Computed values

Within r²SCAN, SrPd$_2$SnBi intermetallic (P4/nmm) is found to have an energy width ΔE of the hyperbolic window of 0.00 eV and an average interband contribution to Im(ε) in the 800–2500 nm range of 28. CaSc2Au3 (P4/mmm) was studied in r²SCAN, where its energy width ΔE of the hyperbolic window equals 0.00 eV and its average interband contribution to Im(ε) in the 800–2500 nm range equals 25. Within r²SCAN, the calcium nickel zinc antimonide Ca$_2$Ni$_4$ZnSb$_3$ (P-4m2) is found to have an energy width ΔE of the hyperbolic window of 0.00 eV and an average interband contribution to Im(ε) in the 800–2500 nm range of 25. the barium tin germanide BaSn$_2$Ge$_2$ (I4/mmm) was studied in r²SCAN, where its energy width ΔE of the hyperbolic window equals 0.00 eV and its average interband contribution to Im(ε) in the 800–2500 nm range equals 42.